We ran r2SCAN+D3(BJ) on a sheet of MoReS4 [Pmmn] (1 layer) and found that its cleavage energy is 0.49 J/m².

When a sheet of As2O3 [C2] (1 layer) is calculated with r2SCAN+D3(BJ), the cleavage energy is 0.22 J/m².

When a nanosheet of InAlS3 (indium aluminum sulfide) [C2/m] (2-layer) is calculated with LDA, the cleavage energy is 0.20 J/m².

We ran r2SCAN+D3(BJ) on a nanosheet of MgPb2I6 (magnesium lead iodide) [C2/m] (3-layer) and found that its cleavage energy is 0.18 J/m².

When a nanosheet of InS3Sb [C2/m] (2-layer) is calculated with rVV10, the cleavage energy is 0.35 J/m².

We ran HSE06+D3 on a nanosheet of GaInS2Se [Cmc21] (layer count 1) and found that its cleavage energy is 0.22 J/m².

We ran SevenNet-l3i5+D3(BJ) (machine-learned potential) on a nanosheet of La2PbI2 (lanthanum lead iodide) [P-3m1] (3-layer) and found that its cleavage energy is 0.26 J/m².

We ran CHGNet 0.3.0+D3(BJ) (machine-learned potential) on a nanosheet of FeOCl-type ClNZr (2-layer) and found that its cleavage energy is 0.17 J/m².